DFT results

When Ag2As2Se5 (space group C2/m) is calculated with r2SCAN+rVV10, the plasma frequency is 1.92 eV, the rms Fermi velocity is 3.15 ×10⁵ m/s, the resistivity times mean free path is 46.8 ×10⁻¹⁶ Ω m², the lowest plasma frequency is 0.78 eV, the highest plasma frequency is 2.97 eV and the resistivity times mean free path along best axis is 22.4 ×10⁻¹⁶ Ω m².

When Cr2Zr2Ge2C (space group C2/m, no. 12) is calculated with r²SCAN, the plasma frequency is 2.52 eV, the rms Fermi velocity is 2.53 ×10⁵ m/s, the resistivity times mean free path is 21.1 ×10⁻¹⁶ Ω m², the lowest plasma frequency is 2.36 eV, the highest plasma frequency is 2.63 eV and the resistivity times mean free path along best axis is 20.0 ×10⁻¹⁶ Ω m².

We ran r2SCAN+rVV10 on Bi3RhSr (space group Pmn21, no. 31) and found that its plasma frequency is 3.06 eV, its rms Fermi velocity is 4.24 ×10⁵ m/s, its resistivity times mean free path is 25.4 ×10⁻¹⁶ Ω m², its lowest plasma frequency is 2.91 eV, its highest plasma frequency is 3.17 eV and its resistivity times mean free path along best axis is 23.8 ×10⁻¹⁶ Ω m².

We ran r²SCAN on Fe2GdAsN (space group Cmcm, no. 63) and found that its plasma frequency is 1.42 eV, its rms Fermi velocity is 2.03 ×10⁵ m/s, its resistivity times mean free path is 53.3 ×10⁻¹⁶ Ω m², its lowest plasma frequency is 1.09 eV, its highest plasma frequency is 1.83 eV and its resistivity times mean free path along best axis is 36.1 ×10⁻¹⁶ Ω m².

When PuTh2S3 (space group C2/m, no. 12) is calculated with r²SCAN, the plasma frequency is 2.16 eV, the rms Fermi velocity is 2.52 ×10⁵ m/s, the resistivity times mean free path is 29.0 ×10⁻¹⁶ Ω m², the lowest plasma frequency is 1.85 eV, the highest plasma frequency is 2.30 eV and the resistivity times mean free path along best axis is 25.6 ×10⁻¹⁶ Ω m².

We ran r²SCAN on Pt4MgBa2Sb3 (space group P-4m2, no. 115) and found that its plasma frequency is 4.04 eV, its rms Fermi velocity is 5.85 ×10⁵ m/s, its resistivity times mean free path is 19.3 ×10⁻¹⁶ Ω m², its lowest plasma frequency is 3.50 eV, its highest plasma frequency is 4.28 eV and its resistivity times mean free path along best axis is 15.8 ×10⁻¹⁶ Ω m².

When Sc8AsSe4S3 (space group R-3m, no. 166) is calculated with r²SCAN, the plasma frequency is 3.63 eV, the rms Fermi velocity is 4.47 ×10⁵ m/s, the resistivity times mean free path is 18.0 ×10⁻¹⁶ Ω m², the lowest plasma frequency is 2.86 eV, the highest plasma frequency is 3.96 eV and the resistivity times mean free path along best axis is 15.4 ×10⁻¹⁶ Ω m².

When Ir7Y3Si4 (space group C2/m, no. 12) is calculated with r²SCAN, the plasma frequency is 2.58 eV, the rms Fermi velocity is 3.48 ×10⁵ m/s, the resistivity times mean free path is 28.8 ×10⁻¹⁶ Ω m², the lowest plasma frequency is 1.75 eV, the highest plasma frequency is 3.16 eV and the resistivity times mean free path along best axis is 21.1 ×10⁻¹⁶ Ω m².

We ran r2SCAN+rVV10 on Al2Th2Se (space group R-3m, no. 166) and found that its plasma frequency is 3.53 eV, its rms Fermi velocity is 5.48 ×10⁵ m/s, its resistivity times mean free path is 22.8 ×10⁻¹⁶ Ω m², its lowest plasma frequency is 2.98 eV, its highest plasma frequency is 3.77 eV and its resistivity times mean free path along best axis is 20.4 ×10⁻¹⁶ Ω m².

When Sr2CuHfS5 (space group Cmc21) is calculated with r²SCAN, the plasma frequency is 1.73 eV, the rms Fermi velocity is 2.77 ×10⁵ m/s, the resistivity times mean free path is 47.4 ×10⁻¹⁶ Ω m², the lowest plasma frequency is 0.41 eV, the highest plasma frequency is 2.54 eV and the resistivity times mean free path along best axis is 22.8 ×10⁻¹⁶ Ω m².

We ran r²SCAN on Eu5Si3 (space group I4/mcm, no. 140) and found that its plasma frequency is 1.36 eV, its rms Fermi velocity is 1.51 ×10⁵ m/s, its resistivity times mean free path is 53.3 ×10⁻¹⁶ Ω m², its lowest plasma frequency is 0.73 eV, its highest plasma frequency is 1.58 eV and its resistivity times mean free path along best axis is 41.7 ×10⁻¹⁶ Ω m².

We ran r²SCAN on Pd8Ga2Bi (space group C2/m) and found that its plasma frequency is 4.84 eV, its rms Fermi velocity is 5.72 ×10⁵ m/s, its resistivity times mean free path is 13.6 ×10⁻¹⁶ Ω m², its lowest plasma frequency is 4.30 eV, its highest plasma frequency is 5.49 eV and its resistivity times mean free path along best axis is 11.4 ×10⁻¹⁶ Ω m².